At the r2SCAN+rVV10 level, KAl2GeAs in P2/m shows a volume of the conventional unit cell of 240.1 Å³, a number of atoms in the cell of 10 and a volume per atom of 24.01 Å³.